Computed values

At the MACE-MPA-0 (machine-learned potential) level, CdFe₂Mn₂Ta (space group C2, #5) shows a cell volume V (12 atoms) of 162.4 Å³ and a volume per atom of 13.54 Å³.

At the r²SCAN level, AlHgAg₂Sc₄ (space group R-3m, #166) shows a cell volume V (hexagonal axes) of 486.5 Å³ and a number of atoms in the cell of 24.

According to PET-OMat-S (machine-learned potential), CuYSrSe₃ (space group P2₁/m, #11) has a cell volume V (12 atoms) of 308.4 Å³.

According to PBEsol, Ge₂Si (space group Imm2, #44) has a cell volume V (Z = 4) of 263.2 Å³ and a volume per atom of 21.93 Å³.

According to PET-OMat-S (machine-learned potential), PtPdNi2Si2 (space group P4mm) has a cell volume V of 77.14 Å³ and a number of atoms in the cell of 6.

According to PET-MAD-S 1.6 (machine-learned potential), NbSi (space group P2₁3, #198) has a cell volume V (8 atoms) of 126.8 Å³.

At the PET-MAD-S 1.6 (machine-learned potential) level, SnCdLi₂ (space group Fm-3m, #225) shows a cell volume V of 294.5 Å³ and a number of formula units Z of 4.

At the r²SCAN level, Ca3La2N4 (space group C2/m) shows a cell volume V of 340.4 Å³ and a number of atoms in the cell of 18.

At the r²SCAN level, Mg8Cu (space group I4/mmm) shows a cell volume V of 372.2 Å³ and a number of formula units Z of 2.

At the r²SCAN level, ZrLiRbF₆ (space group P-31c, #163) shows a cell volume V of 308.5 Å³, a number of atoms in the cell of 18 and a volume per atom of 17.14 Å³.

At the PBEsol level, InCu (space group R-3m, #166) shows a cell volume V (hexagonal axes) of 103.8 Å³, a number of atoms in the cell of 6 and a volume per atom of 17.30 Å³.

According to SevenNet-0 (machine-learned potential), NaLiNb2O6 (space group R3) has a cell volume V (hexagonal axes) of 359.9 Å³ and a number of formula units Z of 3.